Simulation summary

* Ca4GeSi (space group P4/mmm, No. 123): r2SCAN unit cell volume (6 atoms) 184.0 Å³
* Cu4Si (space group I4/m, No. 87): r2SCAN+SOC unit cell volume (Z = 2) 115.5 Å³, volume per atom 11.55 Å³